LaMnN3 (space group P-1)
functional: DFT-r2SCAN
single-crystal elastic constant C44: 44.9 GPa
single-crystal elastic constant C55: 51.0 GPa
single-crystal elastic constant C66: 27.2 GPa
single-crystal elastic constant C14: -5.8 GPa
single-crystal elastic constant C15: -42.4 GPa
single-crystal elastic constant C16: -14.9 GPa

GaZnZr₄ (space group I422)
functional: DFT-r2SCAN
single-crystal elastic constant C11: 187 GPa
single-crystal elastic constant C12: 62.8 GPa
single-crystal elastic constant C13: 85.6 GPa
single-crystal elastic constant C33: 131 GPa
single-crystal elastic constant C44: 52.3 GPa
single-crystal elastic constant C66: 67.9 GPa

Al₁₂Co₇ (space group P1̄)
functional: DFT-r2SCAN
single-crystal elastic constant C24: -5.9 GPa
single-crystal elastic constant C25: 3.6 GPa
single-crystal elastic constant C26: 8.9 GPa
single-crystal elastic constant C34: 3.5 GPa
single-crystal elastic constant C35: -5.5 GPa
single-crystal elastic constant C36: 0.5 GPa

CoGe₄Pt₃ (space group Pm)
functional: DFT-r2SCAN
single-crystal elastic constant C46: -6.7 GPa

BaMnO₈S₂ (space group R3̄)
functional: r2SCAN+U
single-crystal elastic constant C15: 1.9 GPa

Sr3Pt7B2 (space group R-3m)
functional: DFT-r2SCAN
single-crystal elastic constant C11: 243 GPa
single-crystal elastic constant C12: 93.6 GPa
single-crystal elastic constant C13: 84.4 GPa
single-crystal elastic constant C33: 243 GPa
single-crystal elastic constant C44: 47.8 GPa
single-crystal elastic constant C14: 7.0 GPa

tarbuttite (HO₅PZn₂)
functional: DFT-r2SCAN
single-crystal elastic constant C24: -1.2 GPa
single-crystal elastic constant C25: 17.7 GPa
single-crystal elastic constant C26: 6.3 GPa
single-crystal elastic constant C34: -1.6 GPa
single-crystal elastic constant C35: 20.9 GPa
single-crystal elastic constant C36: 9.4 GPa

Ir₃Nb₂Rh (space group Cmmm)
functional: DFT-r2SCAN
single-crystal elastic constant C44: 96.6 GPa
single-crystal elastic constant C55: 167 GPa
single-crystal elastic constant C66: 200 GPa